r²SCAN+rVV10 run on Y6RuSb2 (space group P-62m) finished: magnetisation = 0.048 T, spin polarisation at Fermi level = 43 %
r²SCAN+rVV10 run on (21-30)-oriented CsScCl3 surface (space group P63/mmc), top layer half a layer of Cl, then Cl (out of CsCl), Cs (out of CsCl), half a layer of Cl and 2 Sc finished: outer atoms move out from slab middle (Cl) = -0.04 Å
HSE06 run on Li3AlMo2O6(AsO4)2 (space group P-1) finished: theoretical least direct gap = 4.49 eV, theoretical band gap with spin-orbit coupling = 4.48 eV
r²SCAN+rVV10 run on LaSb5O12(10-14) [R-3m]/MgWO4(110) [P2/c] junction finished: work of separation = 1.04 J/m², shortest distance across = 2.02 Å, interface dipole = -1.02 eV
r²SCAN + SOC run on Sr2PbCdCl8 (space group P2/m) finished: valence spin splitting = 0.00 meV, valence spin splitting coefficient α = 0.00 eV Å, conduction spin splitting = 0.00 meV, conduction spin splitting coefficient α = 0.00 eV Å
r²SCAN+rVV10 run on C10H19Br2N3 (space group P21) finished: electrons per atom (filled shells, Br 4p) = 5.7, band centre from the valence band top (filled shells, Br 4p) = -0.47 eV
HSE06+BSE run on tetragonal silicon disulfide finished: binding energy of the lowest direct exciton = 0.280 eV, energy of the lowest bright exciton = 4.039 eV, refractive index at 589 nm with excitons = 2.497
r2SCAN run on Cu2GeTeS2 (space group Cc), (010) surface finished: surface energy = 0.32 J/m2
r2SCAN run on CaIrSb2 (space group P4/nmm) finished: permittivity at 633 nm (ε1) = -3.7, permittivity at 633 nm (ε2) = 13
LDA+SOC run on TiCu3 (space group P4/mmm) finished: density of states within about 0.2 eV of the Fermi level = 0.735 states/eV per atom, mean Fermi velocity = 4.074 10⁵ m/s
r²SCAN+rVV10 run on SnVTe4 (space group C2/m) finished: density = 6.42 g/cm³
HSE06 run on ScAlN2 (space group P4/nmm), at 4.5 GPa finished: lowest optical phonon at the zone centre (negative if imaginary) = 153.5 cm⁻¹
r²SCAN+rVV10 run on CsMnAs (space group P4/nmm) finished: quadrupole coupling size (Mn) = 20.2 MHz, highest NQR line (Mn) = 6.07 MHz, field gradient Vzz (As) = -0.21 ×10²¹ V/m², field gradient's asymmetry (As) = 0.00, quadrupole coupling size (As) = 1.54 MHz, highest NQR line (As) = 0.772 MHz
r2SCAN run on HfAuZn2 (space group Cmcm) finished: resistivity times mean free path along worst axis = 24.7 ×10⁻¹⁶ Ω m²
PBEsol run on K2SI3Br3 (space group Fmm2), +0.8% biaxial strain in the (001) plane finished: energy relative to the unstrained cell = 0.202 meV/atom, mean in-plane stress, positive in tension = 0.132 GPa
r²SCAN + SOC run on Sr2MgBi2 (space group Cmc21) (remark: The undoped crystal's own electrons and holes change the coefficient by 10 μV/K or more up to 10¹⁸ per cm³ at 600 K and up to 10¹⁹ at 900 K, and the second set's often at heavier doping and lower temperature too. Those values hang on the gap, and on giving electrons and holes the same relaxation time. r2SCAN usually makes a gap too narrow. HSE06 gives these bands a gap of 0.47 eV) finished: undoped carriers of each sign (300 K) = 2.2e+14 per cm³, undoped carriers of each sign (600 K) = 1.3e+17 per cm³, undoped carriers of each sign (900 K) = 1.6e+18 per cm³
r²SCAN+rVV10 run on Tl2HfBr4F2 (space group C2/m) finished: energy above hull = 76 meV/atom, cohesive energy = 4.08 eV/atom, density = 6.57 g/cm³, formation energy with spin-orbit coupling = -1.917 eV/atom
r²SCAN+U run on InSnMoO6 (space group P42nm) finished: mean phonon frequency (In) = 176 cm-1, mean phonon frequency (Sn) = 205 cm-1, mean phonon frequency (Mo) = 257 cm-1, mean phonon frequency (O) = 451 cm-1
r2SCAN run on Hf5Bi4 (space group I4/m) finished: volume = 26.2 Å³/atom
r2SCAN run on LaPdAu (space group P-62m) finished: absorption of a small sphere in water (400 to 700 nm) = 17 μm²/μm³, absorption of a small sphere in water (700 to 1350 nm) = 6.7 μm²/μm³
r2SCAN run on Ba2AuIn (space group P4/mmm) finished: states at the Fermi level = 0.69 per eV per atom
r2SCAN run on YCuAuSi2 (space group I-4m2) finished: field gradient Vzz (Y) = 0.96 ×10²¹ V/m², field gradient's asymmetry (Y) = 0.00, field gradient Vzz (Cu) = -1.23 ×10²¹ V/m², field gradient's asymmetry (Cu) = 0.00, quadrupole coupling size (Cu) = 6.52 MHz, highest NQR line (Cu) = 3.26 MHz
r²SCAN with HSE06 band edges run on β-silicon nitride (space group P63/m), Pb on the Si site, in the growth that favours it most finished: formation energy with Fermi level at valence band top (charge 0) = 5.60 eV, formation energy with Fermi level at valence band top (charge -1) = 9.58 eV, formation energy with Fermi level at valence band top (charge -2) = 11.91 eV, formation energy with Fermi level at valence band top (charge -3) = 18.02 eV, formation energy with Fermi level at valence band top (charge -4) = 23.72 eV
r²SCAN+U run on La2ZnCoO6 (space group R-3) finished: vibrational free energy (50 K) = 57 meV/atom, vibrational free energy (100 K) = 56 meV/atom, vibrational free energy (200 K) = 45 meV/atom, vibrational free energy (298 K) = 26 meV/atom, vibrational free energy (600 K) = -70 meV/atom, vibrational free energy (1000 K) = -253 meV/atom
HSE06 run on ZnNiGaAl (space group P4mm) finished: lowest optical phonon at the zone centre (negative if imaginary) = 120.6 cm⁻¹
r2SCAN run on NiRuP6 (space group C2/m) finished: interband ε2 (3 eV) = 20, interband ε2 (5 eV) = 14
HSE06 run on Cu2ZnBSe3Cl (space group Pmn21) finished: theoretical band gap = 1.61 eV
PET-MAD-S 1.6 (machine-learned potential) run on MgLi2SiTe4 (space group I-42m) finished: lowest optical phonon at the zone centre (negative if imaginary) = 53.77 cm⁻¹
r²SCAN+rVV10 run on NpPuTe6 (space group Amm2) finished: energy above hull = 0.0 meV/atom, cohesive energy = 3.92 eV/atom, density = 8.45 g/cm³
r²SCAN+rVV10 run on Y5Fe2Te2 (space group Cmcm), (010) surface, ending in 2 Y over Fe finished: outer atoms move out from slab middle (Y) = -0.25 Å
PET-OMat-S (machine-learned potential) run on CoPSe (space group Pbca), (001) surface, 11.1 Å film finished: surface energy = 0.56 J/m2
r²SCAN + SOC run on C12H14N2O10U (space group P-1) finished: valence spin splitting = 0.00 meV, valence spin splitting coefficient α = 0.00 eV Å, conduction spin splitting = 0.00 meV, conduction spin splitting coefficient α = 0.00 eV Å